Compound	Space group	Theory	Remark	Result
tetragonal intermetallic AgRu7	#123	GFN1-xTB (tight binding)	-	cell volume 117.6 Å³; number of atoms in the cell 8
cubic palladium(II) selenide	#225	r2SCAN meta-GGA	-	unit cell volume (Z = 4) 145.1 Å³
rhombohedral BaNiC2O6	#166	MACE-MPA-0 (machine-learned potential)	not the ground state	conventional cell volume (hexagonal axes, 30 atoms) 377.6 Å³
tetragonal ordered In0.5Ga0.25Al0.25P	#115	r2SCAN meta-GGA	-	unit cell volume 183.5 Å³; number of atoms in the cell 8; volume per atom 22.93 Å³
tetragonal PdCuAsO	#129	MACE-MPA-0 (machine-learned potential)	-	unit cell volume 137.1 Å³; number of atoms in the cell 8
monoclinic potassium sodium plutonium chloride K2NaPuCl6	#14	r²SCAN+U	-	unit cell volume 584.8 Å³; number of atoms in the cell 20; volume per atom 29.24 Å³
Zr2Pb2CGe3	Pmm2	optB86b-vdW	doubtful: it relaxed to a cell whose proportions differ from the given one's by over 8%	volume of the unit cell 210.8 Å³; number of atoms in the cell 8
V2Cr2C3	C2/m	r2SCAN meta-GGA	-	cell volume (14 atoms) 137.5 Å³
CaFe4Ni8	I4/mmm	r2SCAN meta-GGA	-	volume of the unit cell 318.2 Å³; number of atoms in the cell 26; volume per atom 12.24 Å³
tetragonal intermetallic Zr3Sc3Ru2Au4	#139	AM05	-	unit cell volume 436.5 Å³; number of atoms in the cell 24
monoclinic intermetallic ScTi7Mo2Al6	#5	GGA-PBEsol	-	volume of the conventional unit cell 510.9 Å³; number of formula units Z 2
monoclinic iron cobalt silicide Fe3CoSi4	#4	r2SCAN meta-GGA	-	cell volume V (Z = 2) 171.5 Å³
Ga3AlP4	P-43m	r2SCAN meta-GGA	-	unit cell volume 162.6 Å³; number of formula units Z 1; volume per atom 20.33 Å³
GeSi6C	R3m	DFT-LDA	-	unit cell volume (hexagonal axes) 420.1 Å³; number of formula units Z 3
monoclinic hafnium tantalum niobium nitride HfTaNb2N4	#12	GGA-PBE	-	cell volume 177.1 Å³; number of atoms in the cell 16
cubic intermetallic TaZn7	#225	r2SCAN meta-GGA	-	unit-cell volume (32 atoms) 473.8 Å³